First-principles data

With PET-MAD-S 1.6 (machine-learned potential), we obtain for neutral P_As in La₈As₃PSe₄ (R-3m) (32 atoms per supercell, pure elements as reference) an E_f of 0.0 eV.
With HSE06 hybrid DFT, we obtain for a nearest-neighbor Zn_Ga–V_In pair in IGZO (P2/m) (ordered arrangement of the alloy atoms) (remark: Zn_Ga–v_In(0) can rearrange into a lower defect; the host may rearrange around Zn_Ga–v_In(0); the host may rearrange around Zn_Ga–v_In(-1); Zn_Ga–v_In can rearrange into a lower defect) an acceptor ionization energy (-1/0) of 1.00 eV and an acceptor level (-1/0) below E_c of 1.98 eV.
Calculations on Ti₃SiC (Cmcm) with r2SCAN meta-GGA yield a volumetric mass density of 4.51 g/cc, a formation energy ΔE_cp relative to the most competing phases of 8 meV/atom, a cohesion energy of 6.13 eV per atom and an electronic DOS g(E_F) of 0.61 per eV per atom.
Calculations on Sc₅MgCu₄ (P4/mmm) with r2SCAN meta-GGA yield an elastic stiffness constant C11 of 128 GPa, an elastic stiffness constant C12 of 56.1 GPa, an elastic stiffness constant C13 of 58.7 GPa, an elastic stiffness constant C33 of 103 GPa, an elastic stiffness constant C44 of 55.5 GPa and an elastic stiffness constant C66 of 45.7 GPa.